- W(110) on WO3(−101) (monoclinic tungsten trioxide structure): r2SCAN+rVV10 interface spacing 1.39 Å
- CdNa₂SiSe₄ [No. 121]: N12 frequency of the lowest Γ-point optical mode (negative values denote imaginary frequencies) 58.30 cm-1, average high-frequency dielectric constant 6.006, static refractive index n(0) averaged over directions 2.451, ne − no 0.335
- Ga₂Cr₂YC [No. 123]: rMS-RPBEl atomic volume 14.8 A^3/atom
- Ti3Co2Ga3 [P-62m]: DFT (r2SCAN) bulk modulus B0 145 GPa
- HfCu₂TeSe₂ [No. 12]: DFT (r2SCAN) energy spacing of the two uppermost valence bands 0.23 eV
- TcTi₄La₆Sb₆SiO₃₆ [No. 143]: DFT (r2SCAN) (remark: the magnetic order is undecided) site magnetic moment (max.) 1.72 μB, magnetization 0.05 T, ferromagnetic stabilization energy relative to the lowest competing magnetic order 0.0 meV per magnetic atom
- AlTe [No. 164]: hybrid DFT (HSE06) calculated lowest direct bandgap 2.18 eV, calculated SOC-corrected band gap 1.43 eV, calculated Eg^dir (with SOC) 2.11 eV
- Hf4C2AsSe [P-6m2], (11-20) surface, 6.8 Å film: hybrid DFT (HSE06) calculated band gap 0.00 eV
- tetragonal GeO₂ (110) with a tetragonal V₃B₂ (100) overlayer: r2SCAN+rVV10 (remark: this method failed a lab check: work of separation) ideal work of separation 3.03 J m-2
- In₂ZnTe₄ [No. 111]: r2SCAN + SOC (remark: The undoped crystal's own electrons and holes change the coefficient by 10 μV/K or more up to 10¹⁸ per cm³ at 900 K, and the second set's often at heavier doping and lower temperature too. Those values hang on the gap, and on giving electrons and holes the same relaxation time. r2SCAN usually makes a gap too narrow. HSE06 gives these bands a gap of 1.23 eV) thermoelectric power of the undoped crystal at 600 K -413 μV K⁻¹, thermoelectric power of the undoped crystal at 900 K -315 μV K⁻¹
- ordered Sr₀.₈Ba₀.₂O [No. 139]: r2SCAN+D4 frequency of the lowest Γ-point optical mode (negative values denote imaginary frequencies) 63.95 cm-1, average high-frequency dielectric constant 3.602, static refractive index n(0) averaged over directions 1.898, ne − no -0.004
- high-pressure orthorhombic FeP₄: DFT (r2SCAN) slope of Eg versus pressure 6.1 meV/GPa, calculated ∂Eg/∂(ln V) -0.90 eV, calculated direct-gap volume deformation potential aV -0.35 eV, bulk modulus of elasticity 146 GPa
- Zn₃Pt [No. 123]: DFT (r2SCAN) formation energy -0.28 eV atom⁻¹
- Bi₂Se₂S [No. 71]: r2SCAN + SOC (remark: The undoped crystal's own electrons and holes change the coefficient by 10 μV/K or more up to 10¹⁹ per cm³ at 300 K, up to 10²⁰ at 600 K and up to 10²⁰ at 900 K, and the second set's often at heavier doping and lower temperature too. Those values, of which some even have their sign reversed, hang on the gap, and on giving electrons and holes the same relaxation time. r2SCAN usually makes a gap too narrow. HSE06 gives these bands a gap of 0.10 eV) Seebeck coefficient Sa of the undoped material at 300 K -81 μV K⁻¹, Seebeck coefficient Sa of the undoped material at 600 K -12 μV K⁻¹, Seebeck coefficient Sa of the undoped material at 900 K 4 μV K⁻¹, b-axis Seebeck coefficient αb (undoped, T = 300 K) -5 μV K⁻¹, b-axis Seebeck coefficient αb (undoped, T = 600 K) -38 μV K⁻¹, b-axis Seebeck coefficient αb (undoped, T = 900 K) -90 μV K⁻¹
- Cd₂Si₂AsP₃(100) surface [No. 5], terminated by a half layer of P, with CdSi beneath, from the bulk band edges: DFT (r2SCAN) surface IP 5.75 eV
- ZrHfO [No. 14]: DFT (r2SCAN) (remark: metallic, and in good metals electrons carry most of the heat) electronic thermal conductivity from the Wiedemann–Franz law at 300 K 17 W/mK, ratio of bulk modulus to shear modulus 1.68, speed of sound (longitudinal) 5.59 km s⁻¹, shear wave velocity 3.22 km s⁻¹, vm 3.57 km s⁻¹, θD 426 K, minimum lattice thermal conductivity 1.1 W/mK